Computed values

| formula | space group | functional | result |
|---|---|---|---|
| Na3NpPu2Se6 | C2/m | r²SCAN+rVV10 | electrons per atom (filled shells, Se 4p) 4.7; band centre from the valence band top (filled shells, Se 4p) -2.86 eV |
| LaMgGe2 | I4_1/amd | r2SCAN meta-GGA | electrons per atom (filled shells, La 5d) 2.3; band centre from the Fermi level (filled shells, La 5d) -2.34 eV; electrons per atom (filled shells, La 4f) 0.2; band centre from the Fermi level (filled shells, La 4f) -1.54 eV; electrons per atom (filled shells, Ge 4s) 1.4; band centre from the Fermi level (filled shells, Ge 4s) -8.93 eV |
| NdPd2As2 | I4/mmm | r2SCAN meta-GGA | electrons per atom (filled shells, As 4p) 3.6; band centre from the Fermi level (filled shells, As 4p) -4.44 eV |
| LaRu2Si2 | I4/mmm | r2SCAN meta-GGA | electrons per atom (filled shells, La 5d) 2.1; band centre from the Fermi level (filled shells, La 5d) -2.81 eV; electrons per atom (filled shells, La 4f) 0.2; band centre from the Fermi level (filled shells, La 4f) -2.01 eV; electrons per atom (filled shells, Ru 4d) 7.5; band centre from the Fermi level (filled shells, Ru 4d) -2.49 eV |
| RbGd(SO4)2·H2O | P2_1/c | r2SCAN meta-GGA | electrons per atom (filled shells, H 1s) 0.3; band centre from the valence band top (filled shells, H 1s) -6.85 eV; electrons per atom (filled shells, S 3p) 1.2; band centre from the valence band top (filled shells, S 3p) -5.94 eV; electrons per atom (filled shells, O 2p) 4.9; band centre from the valence band top (filled shells, O 2p) -2.77 eV |
| cubic perovskite PbGeO3 | - | r2SCAN meta-GGA | electrons per atom (filled shells, Pb 6s) 1.9; band centre from the valence band top (filled shells, Pb 6s) -5.01 eV; electrons per atom (filled shells, Pb 6p) 0.8; band centre from the valence band top (filled shells, Pb 6p) -3.47 eV; electrons per atom (filled shells, Ge 4s) 0.6; band centre from the valence band top (filled shells, Ge 4s) -8.61 eV |
| half-Heusler FeTiTe | - | r2SCAN meta-GGA | electrons per atom (filled shells, Te 5p) 4.3; band centre from the valence band top (filled shells, Te 5p) -4.79 eV |
| YAu6In | Pmm2 | r2SCAN meta-GGA | electrons per atom (filled shells, Y 4d) 2.2; band centre from the Fermi level (filled shells, Y 4d) -3.51 eV; electrons per atom (filled shells, Au 5d) 9.7; band centre from the Fermi level (filled shells, Au 5d) -4.75 eV; electrons per atom (filled shells, In 5s) 1.3; band centre from the Fermi level (filled shells, In 5s) -6.30 eV |